DFT results

LDA gives Sc₂YGa₂N₅ [R3m, #160] a volume of the conventional unit cell (hexagonal axes) of 325.6 Å³ and a number of atoms in the cell of 30.
PET-MAD-S 1.6 (machine-learned potential) predicts that rocksalt InSe has a volume of the conventional unit cell of 201.9 Å³, a number of atoms in the cell of 8 and a volume per atom of 25.23 Å³.
r²SCAN+rVV10 gives MgIrB [P6₂22, #180] a volume of the conventional unit cell of 225.7 Å³ and a number of atoms in the cell of 18.
PBE gives Fe₂ScIn₃S₈ [R3̄m, #166] a volume of the conventional unit cell (hexagonal axes, Z = 3) of 900.4 Å³.
PBEsol gives PuCo₂ [Fd3̄m, #227] (remark: doubtful) a volume of the conventional unit cell (24 atoms) of 328.1 Å³.
vdW-DF2 predicts that In₂Ge₂Te₇ [Fd3̄m, #227] has a volume of the conventional unit cell of 3332 Å³ and a number of formula units Z of 8.
PBEsol gives Mg₃TeSe₂ [Cmc2₁, #36] a volume of the conventional unit cell (24 atoms) of 680.4 Å³.
HISS predicts that Au4SnSiS6 [Cm] (remark: doubtful: it relaxed to a cell whose proportions differ from the given one's by over 8%) has a volume of the conventional unit cell of 665.8 Å³ and a number of atoms in the cell of 24.
HSE06 predicts that AlGa₃S₄ [C2, #5] has a volume of the conventional unit cell of 339.0 Å³ and a number of formula units Z of 2.
PBE predicts that Ge₂Si [I4̄m2, #119] has a volume of the conventional unit cell of 272.1 Å³ and a number of atoms in the cell of 12.
PBEsol gives Sc₄AgNi₂Mg [R3̄m, #166] a volume of the conventional unit cell (hexagonal axes) of 426.9 Å³ and a number of atoms in the cell of 24.
HSE06 predicts that Si₄Ge₃C [Cm, #8] has a volume of the conventional unit cell of 290.7 Å³ and a number of atoms in the cell of 16.
MACE-MPA-0 (machine-learned potential) gives TiNbSi₄ [P1̄, #2] a volume of the conventional unit cell of 175.8 Å³ and a number of formula units Z of 2.
r2SCAN gives La2Cr2C3 [C2/m] a volume of the conventional unit cell of 212.8 Å³ and a number of formula units Z of 2.
r2SCAN predicts that NaCuMn₂F₈ [P2, #3] has a volume of the conventional unit cell of 145.9 Å³ and a number of atoms in the cell of 12.
PET-OMat-S (machine-learned potential) predicts that CsCl3 [R-3m] has a volume of the conventional unit cell (hexagonal axes, Z = 3) of 614.8 Å³.